When hcp palladium (P63/mmc, #194) is calculated with PBEsol, the minimum optical phonon frequency ω_min at the Γ point (imaginary modes negative) is 71.88 cm⁻¹.
When Ta2MoCN2 (Amm2, #38) is calculated with PBEsol, the minimum optical phonon frequency ω_min at the Γ point (imaginary modes negative) is 181.6 cm⁻¹, the dimensionless electron–phonon coupling λ_el-ph is 0.195 and the electronic MFP λ_e (T = 300 K) is 16.74 nm.
When LiBiSCl2 (Cmcm, #63) is calculated with SevenNet-l3i5+D3(BJ) (machine-learned potential), the minimum optical phonon frequency ω_min at the Γ point (imaginary modes negative) is 34.30 cm⁻¹.
We ran PET-OMat-S (machine-learned potential) on GaAlPSb (R3m) and found that its minimum optical phonon frequency ω_min at the Γ point (imaginary modes negative) is 66.23 cm⁻¹.
We ran MS2 on Rb2PtC2 (P-3m1, #164) and found that its minimum optical phonon frequency ω_min at the Γ point (imaginary modes negative) is 37.85 cm⁻¹.
When TiO2 (Pnma) is calculated with PBEsol, the minimum optical phonon frequency ω_min at the Γ point (imaginary modes negative) is 20.40 cm⁻¹.
When Zn2SSe (P-4m2, #115) is calculated with PBEsol, the minimum optical phonon frequency ω_min at the Γ point (imaginary modes negative) is 69.45 cm⁻¹, the lattice thermal conductivity at 300 K, averaged over x, y and z is 18.36 W/m-K, the lattice thermal conductivity perpendicular to the c axis at 300 K is 18.99 W/m-K and the directionally averaged lattice thermal conductivity at 300 K without isotope scattering is 19.26 W/m-K.
When white tin (tin) is calculated with PET-MAD-S 1.6 (machine-learned potential), the minimum optical phonon frequency ω_min at the Γ point (imaginary modes negative) is 40.11 cm⁻¹.
We ran PBEsol on W2IrCu (Pmm2, #25) and found that its minimum optical phonon frequency ω_min at the Γ point (imaginary modes negative) is 85.63 cm⁻¹.
When CdZn2SSe2 (I-4m2, #119) is calculated with PBEsol, the minimum optical phonon frequency ω_min at the Γ point (imaginary modes negative) is 49.61 cm⁻¹.
We ran GFN1-xTB (tight binding) on SnSi3 (R3m, #160) and found that its minimum optical phonon frequency ω_min at the Γ point (imaginary modes negative) is 58.02 cm⁻¹.
When hcp iridium (P = 15 GPa) is calculated with LDA, the minimum optical phonon frequency ω_min at the Γ point (imaginary modes negative) is 138.0 cm⁻¹.